Formula; Symmetry; System; Theory; Remark; Substitution energy E_sub [eV]
Au3Cu; #221; substitutional Ge impurity at the Cu site (Ge(Cu)), substitution level 1/8; DFT-PBEsol; -; 0.50
ScTiPd6; #123; substitutional Au impurity at the Pd site (Au(Pd)) (next to 8 Pd and 4 Ti), substitution level 1/24; rev-vdW-DF2; doubtful: it includes the strain energy of another functional's geometry; -0.07
TaNi6Zn; #123; substitutional W impurity at the Ta site (W(Ta)), substitution level 1/4; MS-PBEl; doubtful: it includes the strain energy of another functional's geometry; 0.99
In2Ga4As3Sb3; P31m; Sn substituting for As, 1 in 9; DFT-r2SCAN; -; 1.35
Mn5Si3-type Zr5Si3; #193; substitutional As impurity at the Si site (As(Si)), substitution level 1/12; DFT (LDA); doubtful: it includes the strain energy of another functional's geometry; -0.74
In2CuAu3Sn3; P3m1; Zn substituting for In (4-fold site), 1 in 8; r2SCAN+SOC; doubtful: it includes the strain energy of another functional's geometry; 0.13
UCu2Ge2; #139; substitutional Hf impurity at the U site (Hf(U)), substitution level 1/5; DFT (LDA); doubtful: it includes the strain energy of another functional's geometry; -0.49
SbS2; -; Bi substituting for S (next to 1 Sb) in a sheet, 1 in 20; r2SCAN+D4; -; 1.77